Calculated properties

1. Ti2W3N5 [P-6m2]: PBEsol+DMFT Sommerfeld parameter γ 6.92 mJ/(mol K²)
2. Ti2CaO5 [Pbam]: r2SCAN isochoric heat capacity CV at T = 50 K 15.2 J/(mol K), isochoric heat capacity CV at T = 100 K 53.6 J/(mol K), isochoric heat capacity CV at T = 200 K 116.0 J/(mol K), isochoric heat capacity CV at T = 298 K 149.6 J/(mol K), isochoric heat capacity CV at T = 600 K 184.0 J/(mol K), isochoric heat capacity CV at T = 1000 K 193.6 J/(mol K)